When tetragonal RhFeSe2 (space group P-4m2) is calculated with r²SCAN+rVV10, the net magnetic moment is 0.00 μB/formula unit.